DFT-r2SCAN run on SrAl2HfO6 (I-42m) finished: unit cell volume (Z = 2) = 201.6 Å³
DFT-r2SCAN run on Cr2Ir (Fd-3m) finished: volume of the conventional unit cell (24 atoms) = 291.6 Å³
DFT-HSE06 run on Pt4Au2Ag3 (C2/m) finished: unit cell volume (18 atoms) = 294.3 Å³, volume per atom = 16.35 Å³
r2SCAN+rVV10 run on InCr2BS6 (P42/nnm) finished: conventional cell volume = 357.8 Å³, number of atoms in the cell = 20